{"compound": "zinc-blende gallium antimonide", "system": "vacancy-hydrogen pair (V_Sb–Hᵢ)", "method": "HSE06", "remark": "v_Sb–H_i(-1) can rearrange into a lower defect; v_Sb–H_i can rearrange into a lower defect; v_Sb can rearrange into a lower defect; the host may rearrange around H_i(-1)", "binding energy (positive if they attract) (v_Sb(0) + H_i(-1) → v_Sb–H_i(-1)) [eV]": 1.77}
{"compound": "SrSnP₂O₈", "space_group": "C2/m", "method": "HSE06", "calculated smallest direct gap [eV]": 6.004, "hole mass (harmonic mean over directions) [m_e]": 1.944}